{"compound": "YAsS₃", "space_group": "#40", "method": "r2SCAN+rVV10", "incompressibility [GPa]": 24}
{"compound": "Cu₇Co", "space_group": "#225", "method": "r²SCAN", "remark": "not the ground state; doubtful", "incompressibility [GPa]": 161}
{"compound": "AgNbO3", "space_group": "Pm-3m", "method": "r²SCAN", "incompressibility [GPa]": 213}
{"compound": "ordered Sr₀.₅Ca₁.₅Zn", "space_group": "#99", "method": "r²SCAN", "incompressibility [GPa]": 24}
{"compound": "Zn2TiON2", "space_group": "P63mc", "method": "r²SCAN", "incompressibility [GPa]": 164}
{"compound": "Zn2Al7", "space_group": "P-31m", "method": "r²SCAN", "incompressibility [GPa]": 91}
{"compound": "TiLiKF₅", "space_group": "#129", "method": "r2SCAN+U", "incompressibility [GPa]": 51}
{"compound": "AgBS2O8", "space_group": "P4/ncc", "method": "r²SCAN", "incompressibility [GPa]": 40}